Calculations on KAuCl4 (space group C2/c) with HSE06 yield a mean separation ⟨d⟩ between potassium and its 10 closest neighbors of 3.508 angstrom.